Simulation summary

magnesium copper phosphide (MgCuP) in F-43m, cubic | r²SCAN | minimum copper–phosphorus bond distance d_min: 2.51 Å | minimum magnesium–phosphorus bond distance d_min: 2.51 Å
YAgIn2 in P4/mmm | r²SCAN | minimum silver–indium bond distance d_min: 3.20 Å | minimum yttrium–indium bond distance d_min: 3.20 Å
Y-Mg-Rh-Pt compound Y₃Mg₃Rh₂Pt in P-62m, hexagonal | r²SCAN | minimum magnesium–platinum bond distance d_min: 2.70 Å | minimum magnesium–rhodium bond distance d_min: 2.81 Å | minimum yttrium–rhodium bond distance d_min: 2.99 Å
sodium iron zirconium fluoride (NaFeZr₂F₁₁) in C2/m, monoclinic | r²SCAN+U | minimum zirconium–fluorine bond distance d_min: 1.95 Å | minimum iron–fluorine bond distance d_min: 2.02 Å | minimum sodium–fluorine bond distance d_min: 2.20 Å